Calculated properties

Ti4PtS10 (C2/m) / vdW-DF-C09 (remark: doubtful: the gap is so narrow that the bands may be crossed or inverted) / calculated energy band gap: 0.12 eV
silicon-antimony-selenium glass (12 at.% Si, 27 at.% Sb and 61 at.% Se) / r2SCAN with HSE06's shift (remark: a learned potential made the glass) / refractive index at 1550 nm: 2.837
β-Ga2O3, N–Zn complex (N_{O}–Zn_{Ga}) / HSE06 (remark: shallow levels aren't counted) / q_min (most negative stable charge): -2 e
Ba3In2P4 (C2/c) / HSEsol / calculated smallest direct gap: 1.76 eV / calculated electronic band gap Eg with SOC included: 1.76 eV / mass density: 4.82 g/cm3 / E_compound − E_competing phases: -21 meV/atom
MnFe3Ga4 (#123) / PBEsol+DMFT / largest screened d-shell local moment in the paramagnetic phase: 2.272 μ_B / maximum instantaneous local moment of a d shell: 2.779 μ_B
La7Os4C9 (#12) / r2SCAN / 5d-projected electron count per La site in the occupied bands: 2.0 / barycentre of the filled part of the La 5d band referenced to the Fermi energy: -2.83 eV / 4f-projected electron count per La site in the occupied bands: 0.2 / barycentre of the filled part of the La 4f band referenced to the Fermi energy: -2.19 eV / 5d-projected electron count per Os site in the occupied bands: 6.6 / barycentre of the filled part of the Os 5d band referenced to the Fermi energy: -3.50 eV
VW2C2N (Amm2) / PET-OMAD-S (machine-learned potential) / lowest zone-center optical phonon frequency (negative if imaginary): 203.2 cm-1
Ti3Zn2Ga (#123), +1.5% biaxial strain in the (001) plane / PBEsol / lowest zone-center optical phonon frequency (negative if imaginary): 108.8 cm-1
chalcopyrite Ga0.5Al0.5N, at 600 K / r2SCAN / lattice thermal conductivity κL in the a direction: 39 W m⁻¹ K⁻¹ / κL along b: 39 W m⁻¹ K⁻¹ / c-axis lattice thermal conductivity: 41 W m⁻¹ K⁻¹
TlPbMnCl5 (C2/c) / r2SCAN+U+rVV10 / calculated energy band gap: 3.97 eV
Cs2Na2P2S6 (C2/m) / HSE06 / calculated smallest direct gap: 3.48 eV / calculated electronic band gap Eg with SOC included: 3.44 eV
Rb3Li2ZnF9 (#164) / HSE06 / calculated energy band gap: 0.28 eV
β-Al0.5In0.25Ga1.25O3/β-(AlxGa1−x)2O3 (x = 0.25) heterojunction on a (001) β-Ga2O3 substrate / a dielectric-dependent hybrid + spin-orbit coupling / Ec(second layer) - Ec(first layer): 0.204 eV / calculated energy gap of the first layer: 5.159 eV / calculated energy gap of the second layer: 5.391 eV
NaErS2 (#166), P at the S position (P_{S}), in the growth that favours it most / r2SCAN with HSE06 band edges / formation energy (charge +3, Fermi level at VBM): 0.70 eV / formation energy (charge +2, Fermi level at VBM): 0.47 eV / formation energy (charge +1, Fermi level at VBM): 0.94 eV / formation energy (charge 0, Fermi level at VBM): 1.58 eV / formation energy (charge -1, Fermi level at VBM): 2.82 eV
Ti2Cu2Zn (#65) / r2SCAN / average QTAIM charge of Ti: 1.05 e / average QTAIM charge of Cu: -0.68 e / average QTAIM charge of Zn: -0.76 e
Y3Zn7Ga4 (#12) / r2SCAN / ρλ product along the least favorable axis: 38.0 ×10⁻¹⁶ Ω m²